Simulation summary

SnPd$_{3}$Sc (space group Cmcm, #63) | r2SCAN meta-GGA | interband ε2 (3 eV): 11 | interband ε2 (5 eV): 8.6